First-principles data

At the PBEsol level, Sn2Mn3O2 (space group R-3m) shows a cell volume V (hexagonal axes, Z = 3) of 303.0 Å³.

At the r2SCAN level, Hf3ScB8 (space group P6/mmm) shows a cell volume of 118.8 Å³ and a number of atoms in the cell of 12.

According to PBEsol, InGaN2 (space group P3m1) has a unit cell volume of 53.42 Å³, a number of formula units Z of 1 and a volume per atom of 13.35 Å³.

According to PBEsol, MoZrN2 (space group R-3m) has a conventional cell volume (hexagonal axes) of 128.9 Å³, a number of formula units Z of 3 and a volume per atom of 10.74 Å³.

At the HSE06 level, MgPbTl2Te4 (space group I-42m) shows a unit-cell volume of 542.2 Å³ and a number of atoms in the cell of 16.

According to PBEsol, Pb2ZnBeAs4 (space group P1) has a unit-cell volume (Z = 2) of 394.4 Å³.

At the PBEsol level, WSrSe4 (space group I4_1/a) shows a cell volume (Z = 4) of 694.6 Å³ and a volume per atom of 28.94 Å³.

According to rSCAN, AlB2-type ZrB2 (space group P6/mmm) has a unit-cell volume (3 atoms) of 30.72 Å³.

According to r²SCAN+rVV10, Rb2Al2Si3S10 (space group Fdd2) has a cell volume V of 3467 Å³ and a number of formula units Z of 8.

At the r2SCAN level, Fe6Ca2O11 (space group R-3m) shows a conventional cell volume (hexagonal axes, Z = 3) of 831.1 Å³.

According to PBE, HgLuSe2Cl (space group C2/m) has a unit cell volume of 628.2 Å³ and a number of formula units Z of 4.

At the PET-MAD-S 1.6 (machine-learned potential) level, ordered Cd0.2Zn0.8Se (space group I-4m2) shows a volume of the conventional unit cell (20 atoms) of 477.2 Å³ and a volume per atom of 23.86 Å³.

According to PBE, cubic AlSb has a conventional cell volume (8 atoms) of 241.1 Å³ and a volume per atom of 30.14 Å³.

According to vdW-DF3-opt2, K3Sn2HO3 (space group P-3m1) has a cell volume V of 211.3 Å³ and a number of atoms in the cell of 9.

At the HSE06 level, Ca11Si9As16 (space group P1) shows a unit-cell volume (36 atoms) of 850.3 Å³.

According to PBEsol, GaIr2Ca2 (space group Immm) has a unit cell volume of 200.3 Å³, a number of atoms in the cell of 10 and a volume per atom of 20.03 Å³.

At the PBEsol level, PtNiMo5Ti (space group Pmm2) shows a unit cell volume (8 atoms) of 117.8 Å³.

At the PBEsol level, NbTaO5 (space group C2/m) shows a volume of the conventional unit cell (28 atoms) of 385.3 Å³.

According to r2SCAN, TiHf5N5 (space group C2/m) has a volume of the conventional unit cell of 269.5 Å³ and a number of atoms in the cell of 22.

According to r2SCAN, NbAg2SbO6 (space group R3) has a unit cell volume (hexagonal axes) of 411.0 Å³ and a number of formula units Z of 3.

At the PBE+D3(BJ) level, SbBP2 (space group P3m1) shows a conventional cell volume of 199.2 Å³, a number of formula units Z of 3 and a volume per atom of 16.60 Å³.

According to r2SCAN, Tl2Mg (space group I4/mmm) has a unit-cell volume of 158.0 Å³ and a number of atoms in the cell of 6.

According to vdW-DF2, InAl4P2Sb3 (space group Imm2) has a cell volume V (20 atoms) of 577.2 Å³.

According to PET-OMat-S (machine-learned potential), SnTaTiHf (space group P4mm) has a conventional cell volume (Z = 1) of 78.62 Å³ and a volume per atom of 19.65 Å³.

According to PBEsol, IrTiSi (space group Pnma) has a unit-cell volume (Z = 4) of 171.5 Å³ and a volume per atom of 14.30 Å³.

According to PBE+D3(BJ), ordered WS1.25Se0.75 (space group P3m1) has a conventional cell volume (12 atoms) of 219.4 Å³.

At the r²SCAN+U level, Al2VO8P (space group I-4) shows a volume of the conventional unit cell (48 atoms) of 831.8 Å³ and a volume per atom of 17.33 Å³.

At the r2SCAN level, PdNi3V2 (space group Pmm2) shows a volume of the conventional unit cell (Z = 1) of 71.52 Å³.

At the PBEsol level, Cd2CaAs2 (space group I4/mmm) shows a unit cell volume (10 atoms) of 230.1 Å³.

According to MACE-MPA-0 (machine-learned potential), MgTe (space group Fm-3m) has a volume of the unit cell (8 atoms) of 214.7 Å³.

According to PBEsol, Zn2MoTi3 (space group Cmmm) has a volume of the unit cell (12 atoms) of 181.2 Å³.

According to SevenNet-0 (machine-learned potential), Sn8AuPt (space group C222) has a cell volume V (20 atoms) of 512.6 Å³.